{"compound": "IrPtO4", "space_group": "P2/m", "method": "r²SCAN", "states at the Fermi level per eV per atom of its element (Pt 5d)": 0.22, "states at the Fermi level per eV per atom of its element (Ir 5d)": 0.62, "states at the Fermi level per eV per atom of its element (O 2p)": 0.15}
{"compound": "RhCaSi", "space_group": "P21/c", "method": "r²SCAN", "interband ε2 (3 eV)": 12, "interband ε2 (5 eV)": 5.1}